Simulation summary

With r²SCAN+rVV10, we obtain for BiPt2Se3 (space group P-3m1) an E above hull of 41 meV/atom, a cohesive energy of 4.19 eV/atom, a N(EF) of 0.39 per eV per atom, a band-structure Sommerfeld coefficient γ_band of 5.58 mJ/(mol K²), a mass density of 10.51 g/cm3 and a formation energy with SOC of -0.368 eV/atom.

With DFT-r2SCAN, we obtain for Mg16ZnAl12 (space group I-43m) an E above hull of 31 meV/atom, a cohesive energy of 2.47 eV/atom, a N(EF) of 0.29 per eV per atom, a band-structure Sommerfeld coefficient γ_band of 20.0 mJ/(mol K²) and a mass density of 2.27 g/cm3.

Calculations on PaHSBr (space group R3m) with r²SCAN+rVV10 yield an E above hull of 25 meV/atom, a cohesive energy of 4.86 eV/atom, a N(EF) of 0.43 per eV per atom, a band-structure Sommerfeld coefficient γ_band of 4.04 mJ/(mol K²), a mass density of 6.58 g/cm3 and a formation energy with SOC of -1.423 eV/atom.

Calculations on Sr2Zn3InAl4 (space group P-4m2) with DFT-r2SCAN yield an E above hull of 42 meV/atom, a cohesive energy of 2.78 eV/atom, a N(EF) of 0.32 per eV per atom, a band-structure Sommerfeld coefficient γ_band of 7.5 mJ/(mol K²) and a mass density of 4.58 g/cm3.